DFT results

With r2SCAN+rVV10, we obtain for Sc5In2Bi2 [Cmce] a magnetic polarization J of 0.043 T and a spin polarization P at the Fermi energy of 27 %.
With r2SCAN shifted to the HSE06 gap, we obtain for RuAg2SrF8 [P2/m] a long-wavelength refractive index of 1.78, an optical dielectric constant of 3.18, a real refractive index (589 nm) of 1.99, a double refraction at long wavelengths of 0.204, a Δn(589 nm) of 0.476 and an optical absorption edge at 1 μm⁻¹ (direct transitions only) of 2.30 eV.
With r2SCAN+rVV10, we obtain for non-crystalline Hf0.7Nb0.3O2.15 (remark: a learned potential made the glass; this method failed its lab check; its conductivities tend to be low) an AF thermal conductivity at 600 K of 0.954 W/m-K.
Calculations on a complex of a H interstitial defect and a H interstitial defect (H(i)–H(i)) in AlN with HSE yield a metastable (+/2+) CTL above the VBM of 4.39 eV, a metastable (+/2+) CTL below the CBM of 1.21 eV, a metastable (0/+) CTL above the VBM of 0.20 eV, a metastable donor ionization energy (0/+) of 5.40 eV, a metastable acceptor ionization energy (-/0) of 5.56 eV and a metastable (-/0) CTL below the CBM of 0.04 eV.
With r2SCAN+U, we obtain for Pb2Pu2O7 [Cm] a Pb 6s electron count per atom (filled states) of 1.8, a centre of gravity of the occupied Pb 6s states with respect to the top of the valence band of -5.79 eV, a Pb 6p electron count per atom (filled states) of 0.8, a centre of gravity of the occupied Pb 6p states with respect to the top of the valence band of -3.16 eV, a Pu 6d electron count per atom (filled states) of 1.5 and a centre of gravity of the occupied Pu 6d states with respect to the top of the valence band of -3.82 eV.
Calculations on a trigonal Hf2N2S (01-11)/cubic BeS (110) stack with r2SCAN+rVV10 yield an ideal work of separation (W_sep) of 0.92 J/m², a shortest film–substrate distance of 1.69 Å and an interfacial dipole shift of -1.01 eV.
Calculations on CdHgZn2Te4 [P3m1] with DFT-LDA yield a calculated minimum direct band gap of 0.372 eV.
With HSE, we obtain for CuGaF5 [Immm] an optical dielectric constant of 2.22, a refr. index of 1.49, a refractive index anisotropy (Δn) of 0.038, a reflectivity below the band gap of 0.039 and an αe of 5.92 Å³ per formula unit.
With r2SCAN and r2SCAN+rVV10, we obtain for Ge2SeS [P21/m] a maximum polar-mode LO frequency ωLO of 317 cm⁻¹.
Calculations on MnNb2Ta [I4/mmm] with r²SCAN yield a CIE 1976 lightness of 81, an a* value of 0.00, a CIE 1976 b* coordinate of 1 and a CIE 1976 a,b chroma of 1.
With HSE12, we obtain for the Sn5SSe4 (100) surface [C2/m] (film thickness 12.1 Å) (remark: doubtful: the cells may differ in a second way, such as a distortion that only some of them made, so their differences needn't come from the stated change) a surface electron affinity χ of 3.8 eV.
Calculations on S4N2 [P42nm] with r2SCAN+rVV10 shifted to the HSE06 gap yield a long-wavelength refractive index of 2.34, an optical dielectric constant of 5.47, a real refractive index (589 nm) of 2.72, a double refraction at long wavelengths of 0.648, a Δn(589 nm) of 1.046 and an optical absorption edge at 1 μm⁻¹ (direct transitions only) of 2.32 eV.
With GGA-PBEsol, we obtain for GaPtTi [P63/mmc] (remark: without LO-TO splitting) a top zone-centre optical mode of 293 cm⁻¹.
With r²SCAN, we obtain for PdCo4Hf5 [P4/mmm] a B0 of 152 GPa.
Calculations on Pd4ScBa2Sb3 [P-4m2] with r²SCAN yield a plasma energy ħω_p of 3.08 eV, a root-mean-square Fermi velocity of 4.37 ×10⁵ m/s, a ρλ of 23.9 ×10⁻¹⁶ Ω m², an ωp,min of 2.27 eV, a maximum plasma frequency of 3.41 eV and a product of resistivity and electron mean free path along the most favourable axis of 19.2 ×10⁻¹⁶ Ω m².
Calculations on Er2Ni2Al [Immm] with r²SCAN yield a Ni-site Vzz of 4.97 ×10²¹ V/m², a ηQ(Ni) of 0.05, a magnitude of the Ni quadrupole coupling constant of 19.5 MHz, a highest Ni NQR frequency of 9.75 MHz, an Al-site Vzz of 2.13 ×10²¹ V/m² and a ηQ(Al) of 0.60.